Calculated properties

| crystal | space group | functional | result |
|---|---|---|---|
| CuInAl4S8 | F-43m | DFT-r2SCAN | unit cell volume (56 atoms) 1033 Å³ |
| C3HClTe3 | P21/c | rVV10 | conventional cell volume 736.7 Å³; number of atoms in the cell 32; volume per atom 23.02 Å³ |
| NdSiC6 | P6/mmm | r2SCAN+rVV10 | conventional cell volume 188.6 Å³; number of formula units Z 2 |
| ZrCu2Al | P63/mmc | r2SCAN+SOC | volume of the unit cell (Z = 2) 122.1 Å³; volume per atom 15.27 Å³ |
| MgOsB4 | Cmmm | DFT-PBE | cell volume (24 atoms) 229.9 Å³ |
| Zr2GaSn | P21/m | DFT-r2SCAN | cell volume (Z = 2) 168.6 Å³ |
| Mg3HgO4 | Pmmm | DFT (LDA) | unit cell volume 83.98 Å³; number of formula units Z 1; volume per atom 10.50 Å³ |
| Sr2Cu2SnSe5 | C2/m | DFT-r2SCAN | unit-cell volume 477.0 Å³; number of formula units Z 2 |
| WCu5 | P6322 | DFT-PBEsol | unit cell volume (12 atoms) 146.5 Å³ |
| TaRhAl2 | P4/mmm | DFT-r2SCAN | cell volume (4 atoms) 59.36 Å³ |
| BiCd2InO6 | R3 | DFT-r2SCAN | volume of the unit cell (hexagonal axes, 30 atoms) 408.9 Å³ |
| zinc-blende BeSe | - | GFN1-xTB (tight binding) | cell volume V (Z = 4) 136.1 Å³; volume per atom 17.01 Å³ |
| Au2ScAsSe4 | I-4 | PET-OMat-S (machine-learned potential) | unit cell volume (16 atoms) 443.4 Å³ |
| BaHBrCl | Pm | N12 | cell volume V 212.6 Å³; number of atoms in the cell 8; volume per atom 26.58 Å³ |
| Ga4P2AsSb | Pmm2 | GFN1-xTB (tight binding) | unit cell volume 194.4 Å³; number of formula units Z 1 |
| KN3 | R-3m | DFT-HSE06 | conventional cell volume (hexagonal axes, 12 atoms) 250.6 Å³ |
| In2Ga2AlAs5 | Imm2 | DFT-r2SCAN | cell volume V 498.3 Å³; number of formula units Z 2 |
| CoNi3 | R-3m | EAM (force field) | cell volume (hexagonal axes) 131.6 Å³; number of formula units Z 3 |
| HfPdPtAl | F-43m | DFT-PBEsol | volume of the conventional unit cell 258.3 Å³; number of formula units Z 4; volume per atom 16.15 Å³ |
| In2B2P3As | P3m1 | vdW-DF-cx | volume of the conventional unit cell 143.8 Å³; number of atoms in the cell 8 |
| GeMo3C3Sn | P3m1 | PET-OMat-S (machine-learned potential) | unit cell volume 125.7 Å³; number of atoms in the cell 8; volume per atom 15.72 Å³ |
| C54-TiSi2 | - | vdW-DF3-opt1 | volume of the unit cell 336.5 Å³; number of atoms in the cell 24 |
| TbNiAl | P-62m | DFT-r2SCAN | cell volume (Z = 3) 161.9 Å³ |
| Ag2In3Al3 | R32 | DFT-PBEsol | unit cell volume (hexagonal axes) 475.4 Å³; number of formula units Z 3; volume per atom 19.81 Å³ |
| Bi2Ge2Te5 | P3m1 | r2SCAN+rVV10 | cell volume V (9 atoms) 280.9 Å³ |
| Cs2SnF6 | P-3m1 | SevenNet-0 (machine-learned potential) | unit cell volume (9 atoms) 187.2 Å³ |
| Mg2SSe | P3m1 | PET-MAD-S 1.6 (machine-learned potential) | conventional cell volume 391.9 Å³; number of formula units Z 4; volume per atom 24.50 Å³ |
| Mg3AuN | Pm-3m | r2SCAN+SOC | conventional cell volume (5 atoms) 75.22 Å³ |
| In3TeF7 | Cm | rev-vdW-DF2 | unit-cell volume (22 atoms) 499.8 Å³ |
| Tl2PbVO4 | P21/m | r2SCAN+U | volume of the unit cell (16 atoms) 348.3 Å³ |
| ScCoGe | P-62m | MACE-MPA-0 (machine-learned potential) | unit cell volume 138.2 Å³; number of formula units Z 3 |
| BaNiGe2 | R-3m | MACE-MPA-0 (machine-learned potential) | unit cell volume (hexagonal axes) 269.7 Å³; number of atoms in the cell 12 |